First-principles data

Formula & Symmetry & Method & Remark & Result \\
\hline
orthorhombic La₃GeS₂ & Immm & BEEF-vdW & - & cell volume V 332.3 Å³; number of formula units Z 2; volume per atom 27.69 Å³ \\
rhombohedral MgZr₆O₁₂ (magnesium zirconium oxide) & R3̄ & r2SCAN+rVV10 & - & volume of the conventional unit cell (hexagonal axes) 664.6 Å³; number of atoms in the cell 57; volume per atom 11.66 Å³ \\
orthorhombic Zr-Cr-Ti-Mn compound Zr₂CrTi₂Mn & Cmcm & HSE & doubtful: it relaxed to a cell whose proportions differ from the given one's by over 8% & unit cell volume 402.6 Å³; number of formula units Z 4 \\
tetragonal Mn-Ir compound Mn₃Ir & I4/mmm & PET-OMat-S (machine-learned potential) & - & unit-cell volume 202.3 Å³; number of formula units Z 4 \\